Computed values

DFT (r2SCAN) predicts that Y3P2Se (Immm) has an electrons per atom (filled shells, Y 4d) of 2.0, an electrons per atom (filled shells, P 3p) of 4.0, a band centre from the Fermi level (filled shells, P 3p) of -3.19 eV, an electrons per atom (filled shells, Se 4p) of 4.6 and a band centre from the Fermi level (filled shells, Se 4p) of -4.75 eV.
DFT (r2SCAN) predicts that GaSc4TeSe2 (P2/m) has an electrons per atom (filled shells, Te 5s) of 1.7, a band centre from the Fermi level (filled shells, Te 5s) of -12.72 eV, an electrons per atom (filled shells, Te 5p) of 4.6, a band centre from the Fermi level (filled shells, Te 5p) of -4.29 eV, an electrons per atom (filled shells, Se 4p) of 4.8 and a band centre from the Fermi level (filled shells, Se 4p) of -4.76 eV.
r2SCAN+U gives UCs2Cl6 (P-3m1) an electrons per atom (filled shells, Cs 5p) of 6.0, a band centre from the valence band top (filled shells, Cs 5p) of -7.31 eV, an electrons per atom (filled shells, U 6d) of 2.2, an electrons per atom (filled shells, U 5f) of 2.8, a band centre from the valence band top (filled shells, U 5f) of -0.85 eV and an electrons per atom (filled shells, Cl 3p) of 5.4.
DFT (r2SCAN) predicts that AlPdGd (Pnma) has an electrons per atom (filled shells, Gd 5d) of 2.1, a band centre from the Fermi level (filled shells, Gd 5d) of -2.51 eV, an electrons per atom (filled shells, Gd 4f) of 7.0, a band centre from the Fermi level (filled shells, Gd 4f) of -5.51 eV, an electrons per atom (filled shells, Pd 4d) of 9.2 and a band centre from the Fermi level (filled shells, Pd 4d) of -3.86 eV.
r2SCAN+rVV10 predicts that C17H22O5S (P1) has an electrons per atom (filled shells, C 2p) of 2.7, a band centre from the valence band top (filled shells, C 2p) of -5.44 eV, an electrons per atom (filled shells, H 1s) of 0.7, a band centre from the valence band top (filled shells, H 1s) of -5.58 eV, an electrons per atom (filled shells, O 2p) of 4.4 and a band centre from the valence band top (filled shells, O 2p) of -4.51 eV.
DFT (r2SCAN) gives Ga4NiYb (Cmcm) an electrons per atom (filled shells, Yb 5d) of 2.2, a band centre from the Fermi level (filled shells, Yb 5d) of -3.73 eV, an electrons per atom (filled shells, Yb 4f) of 13.7, a band centre from the Fermi level (filled shells, Yb 4f) of -0.46 eV, an electrons per atom (filled shells, Ni 3d) of 8.9 and a band centre from the Fermi level (filled shells, Ni 3d) of -2.34 eV.
DFT (r2SCAN) gives Sr2Ni7 (R-3m) an electrons per atom (filled shells, Ni 3d) of 8.9 and a band centre from the Fermi level (filled shells, Ni 3d) of -1.76 eV.
r2SCAN+rVV10 predicts that LuSbI6 (C2) has an electrons per atom (filled shells, Lu 5d) of 1.9, an electrons per atom (filled shells, Lu 4f) of 14, a band centre from the valence band top (filled shells, Lu 4f) of -4.57 eV, an electrons per atom (filled shells, Sb 5s) of 2.0, a band centre from the valence band top (filled shells, Sb 5s) of -8.02 eV and an electrons per atom (filled shells, Sb 5p) of 2.4.
DFT (r2SCAN) gives Zr2AmF12 (C2/m) an electrons per atom (filled shells, F 2p) of 5.5 and a band centre from the valence band top (filled shells, F 2p) of -2.57 eV.
DFT (r2SCAN) predicts that Al5Na17O16 (Cm) has an electrons per atom (filled shells, Al 3p) of 0.8, a band centre from the valence band top (filled shells, Al 3p) of -2.59 eV, an electrons per atom (filled shells, O 2p) of 5.3 and a band centre from the valence band top (filled shells, O 2p) of -1.48 eV.
r2SCAN+U gives Gd2CuS2O14Te2 (P-1) an electrons per atom (filled shells, O 2p) of 4.9 and a band centre from the valence band top (filled shells, O 2p) of -2.95 eV.
DFT (r2SCAN) gives Y5S4 (R-3m) an electrons per atom (filled shells, Y 4d) of 2.1, an electrons per atom (filled shells, S 3p) of 4.6 and a band centre from the Fermi level (filled shells, S 3p) of -5.51 eV.
r2SCAN+U gives CuCo2Fe3P6O24 (P1) an electrons per atom (filled shells, Cu 3d) of 8.9, a band centre from the Fermi level (filled shells, Cu 3d) of -4.95 eV, an electrons per atom (filled shells, Co 3d) of 6.9, a band centre from the Fermi level (filled shells, Co 3d) of -4.49 eV, an electrons per atom (filled shells, Fe 3d) of 5.6 and a band centre from the Fermi level (filled shells, Fe 3d) of -5.71 eV.
r2SCAN+rVV10 predicts that C16H12O3 (P-1) has an electrons per atom (filled shells, C 2p) of 2.7, a band centre from the valence band top (filled shells, C 2p) of -4.97 eV, an electrons per atom (filled shells, H 1s) of 0.7, a band centre from the valence band top (filled shells, H 1s) of -5.60 eV, an electrons per atom (filled shells, O 2p) of 4.4 and a band centre from the valence band top (filled shells, O 2p) of -4.23 eV.
DFT (r2SCAN) predicts that GaZnHfSc (P4mm) has an electrons per atom (filled shells, Sc 3d) of 2.0, a band centre from the Fermi level (filled shells, Sc 3d) of -1.98 eV, an electrons per atom (filled shells, Hf 5d) of 3.4, a band centre from the Fermi level (filled shells, Hf 5d) of -2.24 eV, an electrons per atom (filled shells, Zn 3d) of 9.9 and a band centre from the Fermi level (filled shells, Zn 3d) of -7.61 eV.
DFT (r2SCAN) predicts that Ni6SiB2 (Immm) has an electrons per atom (filled shells, Ni 3d) of 8.8, a band centre from the Fermi level (filled shells, Ni 3d) of -2.41 eV, an electrons per atom (filled shells, Si 3p) of 3.1, a band centre from the Fermi level (filled shells, Si 3p) of -5.28 eV, an electrons per atom (filled shells, B 2p) of 2.8 and a band centre from the Fermi level (filled shells, B 2p) of -5.51 eV.